Calculated properties

[r²SCAN + spin-orbit coupling] strontium silicide (Sr5Si3) (I4/mcm, #140) (remark: The undoped crystal's own electrons and holes change the coefficient by 10 μV/K or more up to 10²¹ per cm³ at 300 K, up to 10²¹ at 600 K and up to 10²¹ at 900 K, and the second set's often at heavier doping and lower temperature too. Those values hang on the overlap, and on giving electrons and holes the same relaxation time. r2SCAN can close a real gap. HSE06 gives these bands no gap): intrinsic Seebeck coefficient at 300 K = 11 μV/K, intrinsic Seebeck coefficient at 600 K = 10 μV/K, intrinsic Seebeck coefficient at 900 K = 0 μV/K
[HSE06 hybrid DFT] MgGaAlSe2Te2 (C2, #5): calculated lowest direct band-gap energy E_dir = 2.446 eV
[HSE06 hybrid DFT] gadolinium fluoride (GdF3) (Pnma, #62), (010) surface, thickness t = 10.4 Å: surface ionization energy = 10.50 eV
[r²SCAN+U] RbVF3 (Pm-3m): formation energy from the elements = -3.07 eV atom⁻¹
[HSE06 hybrid DFT] C12H21CuN2Si (P-1, #2): calculated energy band gap = 4.29 eV
[r2SCAN meta-GGA] silver indium antimonide (Ag4InSb) (F-43m, #216): Ag-4d N(EF) per eV per Ag atom = 0.038, In-5s N(EF) per eV per In atom = 0.15, In-5p N(EF) per eV per In atom = 0.29, Sb-5s N(EF) per eV per Sb atom = 0.070, Sb-5p N(EF) per eV per Sb atom = 0.55
[HSE06 + spin-orbit coupling] NaBa4Bi3O12 (Im-3m), electrons: thermoelectric power (TEP) at 300 K with doping of 1e+18 per cubic centimetre = -353 μV/K, thermoelectric power (TEP) at 300 K with doping of 1e+19 per cubic centimetre = -168 μV/K, thermoelectric power (TEP) at 300 K with doping of 1e+20 per cubic centimetre = -48 μV/K
[r²SCAN with HSE06 band edges] Mg2SnS4 (Pnma), Cr on Sn's site: number of unpaired electrons (q = +2) = 0.00, number of unpaired electrons (q = +1) = 1, number of unpaired electrons (q = 0) = 2, number of unpaired electrons (q = -1) = 3, number of unpaired electrons (q = -2) = 4, number of unpaired electrons (q = -4) = 4
[r2SCAN meta-GGA] BaCoRuAs2 (I-4m2): elastic shear modulus = 47.7 GPa, modulus of elasticity = 121 GPa, Poisson's coefficient ν = 0.27, mass per unit volume = 7.24 g/cc, bulk modulus = 84.5 GPa, universal anisotropy index A^U = 0.49
[r2SCAN meta-GGA] U2OsAl3 intermetallic (P63/mmc, #194): interband ε2 at 3 eV = 17, interband ε2 at 5 eV = 9.7
[BLYP] Sc2ZrO (Cmmm): calculated energy band gap = 0.00 eV
[PBEsol+DMFT at 600 K with a fixed double counting] Hf2Mn3Al intermetallic (P63/mmc, #194), double counting: fixed, bands: pbesol, kelvin: 600: minimum of the magnetic-ion character at the VBM and at the CBM (DMFT, 0 if gapless or if the gap is set by a wide band) = 0.00 %
[r²SCAN+rVV10] HgCdSeS (R3m, #160): percent change in lattice parameter a per 1% change in volume = 0.34, percent c-axis strain at 1% volumetric strain = 0.33
[r²SCAN+U] Mn3Al2Si3O12 garnet: average spin moment per Mn atom including induced moments = 5 Bohr magnetons
[r2SCAN meta-GGA] SrMgSn intermetallic (P63mc, #186): Sr-4d N(EF) per eV per Sr atom = 0.078, Sn-5s N(EF) per eV per Sn atom = 0.002, Sn-5p N(EF) per eV per Sn atom = 0.053
[r2SCAN meta-GGA] VRu2Ir intermetallic (Ama2, #40): elastic shear modulus = 157 GPa, modulus of elasticity = 403 GPa, Poisson's coefficient ν = 0.28, mass per unit volume = 13.6 g/cc, bulk modulus = 307 GPa, universal anisotropy index A^U = 0.07
[r2SCAN meta-GGA] BaGa4Sb2O12 (I4/m, #87), T = 600 K: cubic anharmonic force as a percentage of the harmonic force at classical thermal displacements = 18, four-phonon scattering as a percentage of all scattering of heat-carrying phonons = 10, 100 × κC/(κP + κC) = 25
[HSE06+D3] α-boron suboxide: calculated direct band gap = 2.89 eV
[AM05] indium gallium aluminum phosphide (In2Ga2AlP5) (R3m, #160): formation energy from the elements = -0.32 eV atom⁻¹
[r2SCAN meta-GGA] β-molybdenum(VI) oxide (P21/c, #14), T = 300 K: wavenumber below which modes carry 50% of the heat in a polycrystal with 100 nm grains = 111 cm^-1, wavenumber below which modes carry 90% of the heat in a polycrystal with 100 nm grains = 604 cm^-1
[r2SCAN meta-GGA] cesium bismuth molybdenum oxide (Cs5BiMo4O16) (C2/c, #15): formation energy from the elements = -2.19 eV atom⁻¹
[r2SCAN meta-GGA] Al2Si (P4/mmm): mean atomic volume = 17.9 Å³/atom
[r2SCAN meta-GGA] SrAl2GeO6 (C2/c, #15): hole mass 15° off the bc-plane normal = 1.9 m_0, effective hole mass parallel to b = 2.1 m_0, mh* (15° from c) = 3.8 m_0
[r²SCAN+rVV10 shifted to the HSE06 gap] C12H15Cl3NO5P (P21, #4): lowest photon energy with direct absorption coefficient α_dir ≥ 1 μm⁻¹ = 5.26 eV, calculated offset of the absorption onset above the band gap = 0.05 eV, lowest photon energy with direct absorption coefficient α_dir ≥ 10 μm⁻¹ = 5.42 eV, direct absorption coefficient at 589 nm = 0.00 per μm, ideal solar cell efficiency for a 0.5 μm thick absorber with direct absorption only = 0.0 %
[r²SCAN+U] calcium lanthanum iron oxide (CaLaFe2O6) (Pmn21, #31): bulk elastic modulus = 176 GPa
[r2SCAN meta-GGA] Ba2IrO4 (I41/acd), at 300 K (remark: metallic, and in good metals electrons carry most of the heat; the lattice part leaves out scattering by electrons, so may be too high): phononic part of the thermal conductivity for heat flow along the crystallographic a axis = 3.2 W/m-K, LTC along the b-axis = 3.2 W/m-K, κ_lat (c axis) = 1.8 W/m-K
[r²SCAN shifted to the HSE06 gap + spin-orbit coupling] LiSb3O4I2 (Amm2, #38): calculated offset of the absorption onset above the band gap = 0.51 eV, lowest photon energy with direct absorption coefficient α_dir ≥ 10 μm⁻¹ = 2.90 eV, direct absorption coefficient at 589 nm = 0.00 per μm, ideal solar cell efficiency for a 0.5 μm thick absorber with direct absorption only = 10.7 %
[r²SCAN, with independent particles] ScRu3Al2 intermetallic (Cmmm, #65): film k at 193 nm = 2.12, thin-film refractive index (n) at λ = 193 nm = 1.69
[r2SCAN meta-GGA] cobalt boride (Co6B) (P21/m, #11) (remark: the magnetic order is undecided): net magnetization = 1.40 μB per atom
[HSE06 + spin-orbit coupling] Sr5Ge2N6 (C2/c, #15), holes: thermoelectric power (TEP) at 300 K with doping of 1e+18 per cubic centimetre = 596 μV/K, thermoelectric power (TEP) at 300 K with doping of 1e+19 per cubic centimetre = 398 μV/K, thermoelectric power (TEP) at 300 K with doping of 1e+20 per cubic centimetre = 205 μV/K
[r2SCAN meta-GGA] Sc6Ag2CO (Fm-3m): principal component of the electric field gradient at the scandium site = -5.74 ×10²¹ V/m², asymmetry parameter η of the Sc EFG tensor = 0.00, abs(CQ) for Sc = 30.5 MHz, max. NQR freq. (Sc) = 6.54 MHz, principal component of the electric field gradient at the silver site = 0.00 ×10²¹ V/m², principal component of the electric field gradient at the carbon site = 0.00 ×10²¹ V/m²
[HSE06 hybrid DFT] m-hafnia, interstitial Mn: ZPL of the conduction-band-to-defect transition (initial charge state +3) = 3.54 eV, dFC (electron capture, initial charge state +3) = 1.07 eV, avg. phonon energy (e⁻ capture at q = +3) = 61 meV, lower bound on the electron–phonon coupling strength (Huang–Rhys S) for electron capture at defect charge +3 = 17.5, classical NMP barrier (e⁻ capture, initial charge state +3) = 1.44 eV, peak emission energy Eem for electron capture at charge +3 (if radiative) = 2.48 eV